Task: estimate the r²SCAN result for stannite Cu2MnSnS4 (space group I-42m) ((110) plane strained biaxially by +1.5%, remaining dimensions unchanged).
Answer: mean distance to the nearest neighbour 2.357 Å, shortest distance from Cu to its first shell of neighbours 2.327 Å and longest distance from Cu to its first shell of neighbours 2.331 Å

Task: estimate the PBEsol result for V3Al (space group Pm-3n) (+1.5% uniaxial strain along [110], other dimensions held).
Answer: mean distance to the nearest neighbour 2.427 Å, shortest distance from V to its first shell of neighbours 2.345 Å and longest distance from V to its first shell of neighbours 2.987 Å